Simulation summary

With r²SCAN, we obtain for monoclinic titanium tungsten nitride TiWN3 (space group P2/m) a D_calc of 9.22 g cm⁻³, a cohesive energy of 6.42 eV per atom and a N(EF) of 0.12 per eV per atom.